[r2SCAN+rVV10, harmonic] Sc4SiTe3 [P63/mmc], element: Te: r2SCAN ratio of the top to the bottom of the first phonon gap (1 if gapless) = 1.13, ZPVE (r²SCAN) = 31.6 meV per atom, vibrational contribution to the entropy at 298 K using the r²SCAN functional = 266.4 J/(mol K), average vibrational frequency of Te (r2SCAN) = 116 1/cm, tellurium mean force constant ⟨F⟩ calculated with r2SCAN = 114 N/m, r2SCAN rms vibrational amplitude of Te per Cartesian direction at 0 K = 0.0364 angstrom
[r2SCAN, harmonic] Ca₈Au₃Si₁₂ [Amm2, No. 38]: r2SCAN ratio of the top to the bottom of the first phonon gap (1 if gapless) = 1.07, ZPVE (r²SCAN) = 39.2 meV per atom, vibrational contribution to the entropy at 298 K using the r²SCAN functional = 681 J/(mol K)
[r2SCAN, harmonic] Ti8C2N3 [C2/m], element: Ti: r2SCAN ratio of the top to the bottom of the first phonon gap (1 if gapless) = 1.31, ZPVE (r²SCAN) = 72.3 meV per atom, vibrational contribution to the entropy at 298 K using the r²SCAN functional = 204 J/(mol K), average vibrational frequency of Ti (r2SCAN) = 278 1/cm, titanium mean force constant ⟨F⟩ calculated with r2SCAN = 244 N/m, r2SCAN rms vibrational amplitude of Ti per Cartesian direction at 0 K = 0.0378 angstrom
[r2SCAN, harmonic] Li₂Mg₃Si₂ [R3m, No. 160], element: Li: r2SCAN ratio of the top to the bottom of the first phonon gap (1 if gapless) = 1.04, ZPVE (r²SCAN) = 45.6 meV per atom, vibrational contribution to the entropy at 298 K using the r²SCAN functional = 169.4 J/(mol K), average vibrational frequency of Li (r2SCAN) = 294 1/cm, lithium mean force constant ⟨F⟩ calculated with r2SCAN = 39 N/m, r2SCAN rms vibrational amplitude of Li per Cartesian direction at 0 K = 0.0986 angstrom
[r2SCAN+rVV10, harmonic] K₂In₂Te₃ [C2/m, No. 12]: r2SCAN ratio of the top to the bottom of the first phonon gap (1 if gapless) = 1.08, ZPVE (r²SCAN) = 18.3 meV per atom, vibrational contribution to the entropy at 298 K using the r²SCAN functional = 329.7 J/(mol K)
[r2SCAN, harmonic] HfV₄O₁₂ [P2₁, No. 4]: r2SCAN ratio of the top to the bottom of the first phonon gap (1 if gapless) = 1.05, ZPVE (r²SCAN) = 75.4 meV per atom, vibrational contribution to the entropy at 298 K using the r²SCAN functional = 343 J/(mol K)
[r2SCAN, harmonic] Ba₂Hf₆N₉ [P-31m, No. 162]: r2SCAN ratio of the top to the bottom of the first phonon gap (1 if gapless) = 1.14, ZPVE (r²SCAN) = 60.4 meV per atom, vibrational contribution to the entropy at 298 K using the r²SCAN functional = 384 J/(mol K)
[r2SCAN, harmonic] Ba3AlN3 [P63/m]: r2SCAN ratio of the top to the bottom of the first phonon gap (1 if gapless) = 1.15, ZPVE (r²SCAN) = 47.0 meV per atom, vibrational contribution to the entropy at 298 K using the r²SCAN functional = 215.6 J/(mol K)